Computed values

With r2SCAN+rVV10, we obtain for ZrSSe (C2/m) a unit cell volume (12 atoms) of 300.8 Å³.